With r2SCAN+rVV10, we obtain for SnLaS (space group P4/nmm, #129) an interband ε_2 averaged over 800–2500 nm of 5.6. Calculations on Au5Ag6Sb (space group C2/m, #12) with r2SCAN yield an interband ε_2 averaged over 800–2500 nm of 52. With r2SCAN, we obtain for Tl3CdK2 (space group Cm, #8) an interband ε_2 averaged over 800–2500 nm of 24. With r2SCAN, we obtain for W3Ta2 (space group P4/mmm, #123) an interband ε_2 averaged over 800–2500 nm of 27. Calculations on La3SbN (space group P6_3/mmc, #194) with r2SCAN+rVV10 yield an interband ε_2 averaged over 800–2500 nm of 27. Calculations on Ta2RhTe6 (space group C2/m) with r2SCAN+rVV10 yield an interband ε_2 averaged over 800–2500 nm of 24. Calculations on Pt2La3Ge3 (space group Cmcm, #63) with r2SCAN yield an interband ε_2 averaged over 800–2500 nm of 27. Calculations on PdCo3Sb8 (space group P2/m, #10) with r2SCAN yield an interband ε_2 averaged over 800–2500 nm of 19. With r2SCAN, we obtain for PtTc3 (space group P6_3/mmc, #194) an interband ε_2 averaged over 800–2500 nm of 48. With r2SCAN, we obtain for ZrCrAl6 (space group P4/mmm) an interband ε_2 averaged over 800–2500 nm of 25. With r2SCAN, we obtain for IrRh6Fe (space group Fm-3m, #225) an interband ε_2 averaged over 800–2500 nm of 85. Calculations on AlZr4Ge (space group I422, #97) with r2SCAN yield an interband ε_2 averaged over 800–2500 nm of 34. With r2SCAN, we obtain for Ga3AuSr2 (space group P-6m2, #187) an interband ε_2 averaged over 800–2500 nm of 21. Calculations on ZnNi2Ge2 (space group P-3m1, #164) with r2SCAN yield an interband ε_2 averaged over 800–2500 nm of 22. Calculations on RhSi2 (space group Cmce, #64) with r2SCAN yield an interband ε_2 averaged over 800–2500 nm of 27. Calculations on Pd6Cu5Ge (space group Immm) with r2SCAN yield an interband ε_2 averaged over 800–2500 nm of 37.